Computed values

With DFT (r2SCAN), we obtain for Ca4 Mn1 N4 (No. 62) an energy above the convex hull of 66 meV atom⁻¹, a cohesion energy of 4.38 eV per atom and a ρ of 3.08 g cm⁻³.
With r2SCAN+rVV10, we obtain for C16H18AuCl2NO2 (No. 2) an energy above the convex hull of 226 meV atom⁻¹, a cohesion energy of 4.71 eV per atom, a ρ of 2.15 g cm⁻³ and a ΔHf (incl. SOC) of -0.157 eV per atom.
Calculations on Fe1 K1 O8 Pt3 (No. 8) with DFT (r2SCAN) yield an energy above the convex hull of 0.0 meV atom⁻¹, a cohesion energy of 4.51 eV per atom, a ρ of 8.55 g cm⁻³ and a ΔHf (incl. SOC) of -1.044 eV per atom.
In experiments on V2O3 (R-3c), the density is 4.87 g/cm³ (293 K). Calculations on V2O3 (Pbca) with r2SCAN+U yield an energy above the convex hull of 25 meV atom⁻¹ and a ρ of 4.98 g cm⁻³.